Calculated properties

Within PBEsol, Ti₄CN [I4̄m2] is found to have a volume of the unit cell (12 atoms) of 152.1 Å³. Within BEEF-vdW, Hg₂SeTe [P3m1] is found to have a conventional cell volume of 281.3 Å³ and a number of formula units Z of 2. Within PBEsol, MgCdZn₃O₅ [R3m] is found to have a unit-cell volume (hexagonal axes) of 377.0 Å³ and a number of atoms in the cell of 30. Within r2SCAN+rVV10, SrMgIr [P4/nmm] is found to have a unit-cell volume of 138.1 Å³, a number of atoms in the cell of 6 and a volume per atom of 23.01 Å³. Within HSE06, Ti4TaC5 [I4/m] is found to have a conventional cell volume (20 atoms) of 203.9 Å³. Within PET-OMAD-S (machine-learned potential), InAl₂P₃ [Cc] is found to have a unit cell volume (Z = 4) of 526.3 Å³. Within r²SCAN, zinc tetracyanoplatinate (ZnPt(CN)₄) [P4₂/mcm] is found to have a conventional cell volume (20 atoms) of 385.4 Å³. Pt₂GeSi [P2₁/m] was studied in PBE, where its volume of the conventional unit cell equals 129.2 Å³ and its number of atoms in the cell equals 8.